Crystal, Symmetry, Method, Result
SrCdGe, P-6m2, PET-OMat-S (machine-learned potential), Hill shear modulus 22.04 GPa; aggregate Young's modulus Y (VRH) 55.65 GPa; elastic modulus C11 91.45 GPa; elastic modulus C12 29.57 GPa; elastic modulus C13 23.28 GPa; elastic modulus C33 42.90 GPa
CsRbSnI6, "F-43m, cubic", DFT-PBE, Hill shear modulus 3.47 GPa; aggregate Young's modulus Y (VRH) 9.03 GPa; elastic modulus C11 10.50 GPa; elastic modulus C12 6.06 GPa; elastic modulus C44 4.68 GPa; Hill-averaged Poisson ratio 0.300